With r2SCAN shifted to the HSE06 gap, we obtain for Hg-1212 (Hg-1212) a refractive index at 589 nm (across c) of 3.16 and a refractive index at 589 nm (along c) of 2.27.
With r2SCAN+rVV10 shifted to the HSE06 gap, we obtain for CaIn₂As₂ [P6₃/mmc, #194] a refractive index at 589 nm (across c) of 3.91 and a refractive index at 589 nm (along c) of 4.09.
With r2SCAN shifted to the HSE06 gap, we obtain for K₃TcO₄ [Pmn2₁, #31] a refractive index at 589 nm (along a) of 1.96, a refractive index at 589 nm (along b) of 1.92 and a refractive index at 589 nm (along c) of 1.85.
With r2SCAN+rVV10 shifted to the HSE06 gap, we obtain for C₅H₁₁KO₈S [P2₁, #4] a refractive index at 589 nm (nearly perpendicular to the ab plane) of 1.60, a refractive index at 589 nm (along b) of 1.61 and a refractive index at 589 nm (at 10° from a) of 1.62.
With r2SCAN shifted to the HSE06 gap, we obtain for AcSeF [P6₃/mmc, #194] a refractive index at 589 nm (across c) of 2.31 and a refractive index at 589 nm (along c) of 2.39.